Computed values

According to revTPSS, SrCoZnGa2 (space group P4/mmm) has a cell volume of 95.15 Å³ and a number of formula units Z of 1.